Computed values

- CaMg5Pd2 (Immm, orthorhombic): DFT (r2SCAN) bulk modulus B 49 GPa